First-principles data

According to HSE, Cu<sub>i</sub> in Al<sub>50</sub>N<sub>50</sub> glass (⟨…⟩ over sites) (remark: this method missed its lab check in oxides; a learned potential made the glass; only 1 of 6 sites gave a value) has a vertical level above valence band (charge +2 to +3) of -0.86 eV, a vertical level below conduction band (charge +2 to +3) of 4.35 eV, a vertical level above valence band (charge +1 to 0) of 3.57 eV and a vertical level below conduction band (charge +1 to 0) of -0.10 eV. According to HSE, a Cu interstitial defect (Cu_{i}) in amorphous InGaZnO4 (site average) (remark: this method missed its lab check; a learned potential made the glass) has a vertical level above valence band (charge +3 to +2) of 1.52 eV, a vertical level below conduction band (charge +3 to +2) of 1.17 eV, a vertical level above valence band (charge +1 to +2) of 0.49 eV and a vertical level below conduction band (charge +1 to +2) of 2.20 eV. At the HSE level, Re<sub>Hf</sub> in Hf<sub>16.67</sub>O<sub>66.67</sub>Si<sub>16.67</sub> glass (⟨…⟩ over sites) (remark: this method missed its lab check; a learned potential made the glass) shows a vertical level above valence band (charge +3 to +2) of 2.41 eV, a vertical level below conduction band (charge +3 to +2) of 3.53 eV, a vertical level above valence band (charge +2 to +1) of 3.53 eV, a vertical level below conduction band (charge +2 to +1) of 2.40 eV, a vertical level above valence band (charge +1 to +2) of 0.75 eV and a vertical level below conduction band (charge +1 to +2) of 5.19 eV. According to HSE, Fe<sub>i</sub> in Al<sub>40</sub>O<sub>60</sub> glass (⟨…⟩ over sites) (remark: this method missed its lab check; a learned potential made the glass) has a vertical level above valence band (charge 0 to +1) of 3.09 eV and a vertical level below conduction band (charge 0 to +1) of 2.37 eV.